HISS gives CsCrAs2S7 [No. 5] (remark: not the ground state) a total spin moment per formula unit of 3.00 μB. r2SCAN+rVV10 predicts that RbBa2YTe4 [Cmmm] has a total spin moment per formula unit of 0.00 μB. r²SCAN predicts that BaSrZrRuO6 [No. 47] (remark: doubtful; another spin order may be lower) has a total spin moment per formula unit of 2.0 μB. r²SCAN predicts that Ti2TcSi6 [No. 21] has a total spin moment per formula unit of 0.00 μB. PBEsol+SOC gives MnCuIn2 [No. 123] (remark: another spin order may be lower) a total spin moment per formula unit of 2.90 μB. PBE gives VP2O7 [Ama2] a total spin moment per formula unit of 1.0 μB. r²SCAN predicts that Pd8PtCu2 [C2/m] has a total spin moment per formula unit of 1.50 μB. HSE06 predicts that CsMnVF6 [P-31c] (remark: another spin order may be lower) has a total spin moment per formula unit of 7.00 μB.